Compound, Symmetry, Functional, Long-wavelength index of refraction, ε_inf, Refractive index at 589 nm, Long-wavelength refractive-index anisotropy, Birefringence at 589 nm, Abbe no.
NpSc2Li2S6, C2/m, r2SCAN shifted to the HSE06 gap, 2.38, 5.64, 2.51, 0.199, 0.248, 13